{"formula": "hcp Mg", "case": "+1.5% (10-10) biaxial strain", "xc": "PBE+rVV10L", "lowest q = 0 optical phonon frequency ν_opt (minus sign if imaginary) [1/cm]": 117.1}
{"formula": "Hf2ZrTiN4", "sg": "P4mm", "xc": "SevenNet-l3i5 (machine-learned potential)", "lowest q = 0 optical phonon frequency ν_opt (minus sign if imaginary) [1/cm]": 97.68}
{"formula": "tetragonal Sr2HgN2", "sg": "I4/mmm", "xc": "PBEsol", "lowest q = 0 optical phonon frequency ν_opt (minus sign if imaginary) [1/cm]": 86.55, "κ_l,avg (300 K) [W m⁻¹ K⁻¹]": 6.660, "300 K lattice thermal conductivity (LTC) transverse to the c axis [W m⁻¹ K⁻¹]": 5.396, "phonon thermal conductivity along the c-axis at room temperature [W m⁻¹ K⁻¹]": 9.188, "average lattice thermal conductivity of the isotopically pure crystal at room temperature [W m⁻¹ K⁻¹]": 6.732}
{"formula": "rhombohedral ZnSiO3", "sg": "R-3c", "xc": "MACE-MPA-0 (machine-learned potential)", "lowest q = 0 optical phonon frequency ν_opt (minus sign if imaginary) [1/cm]": 128.7}